{"compound": "KC2O2N5", "space_group": "P-1", "method": "r²SCAN shifted to the HSE06 gap", "refractive index at long wavelengths": 1.79, "electronic permittivity": 3.22, "refractive index at 589 nm": 1.85, "birefringence at long wavelengths": 0.395, "birefringence at 589 nm": 0.444, "Abbe number": 17}
{"compound": "Sr2Si3Al", "space_group": "P-6m2", "method": "hybrid DFT (HSE06)", "elastic constant C44 [GPa]": 41.65, "Poisson's ratio (Hill average)": 0.254, "longitudinal speed of sound in a polycrystal [km/s]": 5.257, "transverse speed of sound in a polycrystal [km/s]": 3.019, "elastic Debye temperature [K]": 347.3}
{"compound": "NiRu3As6P2", "space_group": "P2/m", "method": "DFT (r2SCAN)", "calculated band gap [eV]": 0.00}
{"compound": "CsKPdI3Cl", "space_group": "Pm", "method": "DFT (r2SCAN)", "volume [Å³/atom]": 42.8}
{"compound": "B3 BeTe", "method": "QSGW", "least direct gap by QSGW [eV]": 5.44, "expt.": "smallest direct gap = 4.1 eV (298 K)"}
{"compound": "NaCaBiBr6", "space_group": "P-31c", "method": "r²SCAN+rVV10", "volume [Å³/atom]": 32.5}
{"compound": "Fm-3m LiF(100) on P4/nmm SnO(001)", "method": "r²SCAN+rVV10 with HSE06 band edges", "valence offset (film less substrate) [eV]": -5.11, "conduction offset (film less substrate) [eV]": 6.50}
{"compound": "DyCu4In", "space_group": "F-43m", "method": "DFT (r2SCAN)", "shear modulus [GPa]": 58.9, "Young's modulus [GPa]": 151, "Poisson ratio": 0.29, "density [g/cm³]": 9.61, "hydrostatic bulk modulus [GPa]": 118, "universal anisotropy index": 0.15}